C11b Al2Fe by r²SCAN, under hydrostatic pressure -> bulk modulus under hydrostatic pressure 125 GPa
triclinic CaBi6V4O20 (calcium bismuth vanadium oxide) (space group No. 2) by r²SCAN -> calculated band gap 3.10 eV
cubic Sc2O3 (100) on top of rhombohedral SrZrN2 (10-14) by r²SCAN+rVV10 -> work per unit area to separate the interface into two free surfaces 1.80 J/m^2, minimum interfacial distance 2.02 angstrom, interfacial dipole energy 0.03 eV
hexagonal FLi2O2V (space group No. 194) by r²SCAN+U -> modulus of elasticity in shear 100 GPa, Young's modulus of elasticity 233 GPa
tetragonal KMnP (potassium manganese phosphide) (space group No. 129) by r²SCAN -> isochoric specific heat capacity (298 K) 0.559 kJ/(kg K)
cubic struvite analogue CsMgAsO4·6H2O by r²SCAN -> powder d_eff 0.74 pm/V, largest nonlinear optical coefficient d with fundamental and second harmonic polarised in the same direction 1.01 pm/V, index of refraction 1.517, Miller δ 0.336 pm/V
amorphous As44In18S38 by r²SCAN+rVV10 (remark: a learned potential made the glass) -> mass density 4.379 g/cm^3, Young's modulus of elasticity 32.283 GPa, CN_avg 3.233, average bond length d_avg 2.509 angstrom, formation energy -0.222 eV/atom
phase Pi (Al3H3O10Si2) by r²SCAN -> spontaneous electric polarisation (P_s) 0.0 μC/cm2